Cu₂InAlSe₄ (P-3m1, trigonal) was studied in PET-MAD-S 1.6 (machine-learned potential), where its cell volume V (8 atoms) equals 192.3 Å³.